First-principles data

Calculations on monoclinic WTa₂Te₆ [No. 12] with r²SCAN+rVV10 yield an elastic constant (C46) of 15.7 GPa.
Calculations on orthorhombic ZnCu₃Sc₄ [No. 47] with r2SCAN yield an elastic constant (C11) of 136 GPa, an elastic constant (C12) of 70.6 GPa, an elastic constant (C13) of 70.8 GPa, an elastic constant (C22) of 162 GPa, an elastic constant (C23) of 43.2 GPa and an elastic constant (C33) of 162 GPa.
Calculations on orthorhombic Sc₄BS₃ [No. 65] with r2SCAN yield an elastic constant (C11) of 196 GPa, an elastic constant (C12) of 45.0 GPa, an elastic constant (C13) of 71.9 GPa, an elastic constant (C22) of 219 GPa, an elastic constant (C23) of 40.3 GPa and an elastic constant (C33) of 206 GPa.
With r2SCAN, we obtain for trigonal CuYSeS [No. 156] an elastic constant (C11) of 132 GPa, an elastic constant (C12) of 49.9 GPa, an elastic constant (C13) of 45.2 GPa, an elastic constant (C33) of 122 GPa, an elastic constant (C44) of 25.0 GPa and an elastic constant (C14) of 8.7 GPa.